Computed values

According to DFT (r2SCAN), Mg2Zr2Ag (space group I4/mmm) has a density of 5.33 g/cm³, an energy above competing phases of 2 meV/atom, a cohesive energy of 3.63 eV/atom and a states at Fermi level of 0.64 per eV per atom. According to a learned potential, amorphous Ga10Si16Se59.9S14.1 (at.%) has a density of 3.470 g/cm³, a number density of 33.007 atoms/nm³ and a mean coordination of 2.559. According to DFT (r2SCAN), Al2SnSi2 (space group Amm2) has a density of 3.64 g/cm³, an energy above competing phases of 70 meV/atom, a cohesive energy of 3.89 eV/atom and a states at Fermi level of 0.24 per eV per atom. According to a learned potential, amorphous Ge24As19Si13Se34.3Te9.7 has a density of 4.289 g/cm³, a number density of 34.545 atoms/nm³ and a mean coordination of 2.950. At the r2SCAN+U level, Na3BiNi2O6 (space group C2/m) shows a density of 6.02 g/cm³ and an energy above competing phases of -32 meV/atom. According to DFT (r2SCAN), Fe13Ir3 (space group Pm-3m) has a density of 10.86 g/cm³, an energy above competing phases of 0 meV/atom, a cohesive energy of 5.26 eV/atom and a states at Fermi level of 0.36 per eV per atom. According to r2SCAN+rVV10, TaCN3 (space group P63/m) has a density of 7.35 g/cm³, an energy above competing phases of 93 meV/atom and a cohesive energy of 6.71 eV/atom. According to r2SCAN+D4, BSe (space group R3m) has a density of 4.56 g/cm³ and an energy above competing phases of 30 meV/atom. At the r2SCAN+rVV10 level, amorphous La0.72Al0.15Hf0.13O0.766N0.532 (remark: a learned potential made the glass) shows a density of 6.305 g/cm³, a Young's modulus of 83.196 GPa, a mean coordination of the cations of 5.536, a mean bond length of 2.380 Å and a formation energy of -2.695 eV/atom. Experimentally, Al2S3 (β, P63mc) has a density of 2.47 g/cm³. According to hybrid DFT (HSE06), Al2S3 (space group Imm2) has a density of 2.265 g/cm³, a mean distance to the nearest neighbour of 2.221 Å, a lattice constant a of 3.664 Å, a lattice constant b of 11.15 Å, a lattice constant c of 5.388 Å and a mean distance from the S site to its first shell of neighbours of 2.264 Å. According to DFT (r2SCAN), Zr5NbAu2 (space group P-4m2) has a density of 9.645 g/cm³, a mean distance to the nearest neighbour of 2.789 Å, a lattice constant a of 5.469 Å, a lattice constant c of 5.428 Å and a mean distance from the Nb site to its 2 nearest neighbours of 2.714 Å. According to DFT (r2SCAN), Ta2CN (space group P4/mmm) has a density of 14.76 g/cm³, a mean distance to the nearest neighbour of 2.217 Å, a lattice constant a of 3.136 Å, a lattice constant c of 4.438 Å and a shortest distance from Ta to another atom of 2.217 Å. At the DFT (r2SCAN) level, Fe4Co8Al3P (space group R-3m) shows a density of 7.45 g/cm³, an energy above competing phases of 12 meV/atom, a cohesive energy of 4.79 eV/atom and a states at Fermi level of 0.17 per eV per atom. At the DFT (r2SCAN) level, SrAg5Bi3 (space group P21/m) (non-spin-polarized) shows a density of 9.19 g/cm³, a cohesive energy of 2.77 eV/atom and a states at Fermi level of 0.272 per eV per atom. According to r2SCAN+rVV10, amorphous (SiO2)0.75(B2O3)0.25 (remark: a learned potential made the glass) has a density of 2.104 g/cm³, a Young's modulus of 44.176 GPa, a mean coordination of the cations of 3.595, a mean bond length of 1.536 Å and a formation energy of -2.801 eV/atom. At the DFT (PBEsol) level, Ba2CeGeO6 (space group Fm-3m) shows a density of 6.84 g/cm³ and an energy above competing phases of 44 meV/atom. According to r2SCAN+rVV10, amorphous Ge17Te45Se38 (at.%) (remark: a learned potential made the glass) has a density of 4.963 g/cm³, a Young's modulus of 17.121 GPa, a mean coordination of 2.407, a mean bond length of 2.553 Å and a formation energy of -0.037 eV/atom. At the DFT (r2SCAN) level, NaAgCaPbCl6 (space group R3) shows a density of 3.608 g/cm³, a mean distance to the nearest neighbour of 2.733 Å, a lattice constant a of 7.046 Å, a lattice constant c of 18.97 Å, a mean distance from Na to its 6 nearest neighbours of 2.812 Å and a mean distance from Ag to its 6 nearest neighbours of 2.792 Å. According to DFT (r2SCAN), CaNiC2 (space group Amm2) has a density of 4.10 g/cm³, an energy above competing phases of 14 meV/atom, a cohesive energy of 5.75 eV/atom and a states at Fermi level of 0.09 per eV per atom. At the DFT (r2SCAN) level, CaMg2P2 (space group P-3m1) shows a density of 2.32 g/cm³, an energy above competing phases of -109 meV/atom and a cohesive energy of 3.60 eV/atom. At the DFT (r2SCAN) level, NaHg3 (space group P63/mmc) shows a density of 10.63 g/cm³, an energy above competing phases of -7 meV/atom, a cohesive energy of 0.84 eV/atom and a states at Fermi level of 0.30 per eV per atom. According to r2SCAN+rVV10, amorphous (SnO2)0.5(SiO2)0.3(WO3)0.2 (remark: a learned potential made the glass) has a density of 5.05 g/cm³. At the optB86b-vdW level, PdSe4S2I2 (space group P-1) shows a density of 4.95 g/cm³ and an energy above competing phases of 52 meV/atom. According to r2SCAN+U+rVV10, Mn2WO7 (space group C2/m) has a density of 5.63 g/cm³ and an energy above competing phases of 69 meV/atom. At the r2SCAN+rVV10 level, amorphous Si0.78Al0.22O1.351N0.359 (remark: a learned potential made the glass) shows a density of 2.60 g/cm³. In the lab, BaO (Fm-3m) shows a cohesive energy of 984 kJ/mol (heats of formation). In the lab, BaO (cubic, Fm-3m) shows a density of 5.992 g/cm³ (single crystal, 298 K). At the DFT (r2SCAN) level, BaO (space group I4/m) shows a density of 4.03 g/cm³, an energy above competing phases of 168 meV/atom and a cohesive energy of 5.03 eV/atom. According to DFT (r2SCAN), TiPt (space group P4/nmm) (non-spin-polarized) has a density of 12.49 g/cm³, a cohesive energy of 6.02 eV/atom and a states at Fermi level of 1.053 per eV per atom. According to DFT (r2SCAN), β-ZnC2O4 has a density of 3.50 g/cm³, an energy above competing phases of 81 meV/atom and a cohesive energy of 5.34 eV/atom. At the DFT (r2SCAN) level, K2Mg2Be3F12 (space group P213) shows a density of 2.65 g/cm³. At the DFT (r2SCAN) level, Co2SeS3 (space group P21) shows a density of 5.47 g/cm³, an energy above competing phases of 22 meV/atom, a cohesive energy of 3.88 eV/atom and a states at Fermi level of 0.27 per eV per atom. According to DFT (r2SCAN), InSn4Sb (space group R3m) (non-spin-polarized) has a density of 5.68 g/cm³ and a states at Fermi level of 0.365 per eV per atom. Measurements on Sr2P2O7 (α, Pna21) find a density of 3.65 g/cm³ (X-ray). At the DFT (r2SCAN) level, alpha-Sr2P2O7 shows a density of 3.65 g/cm³.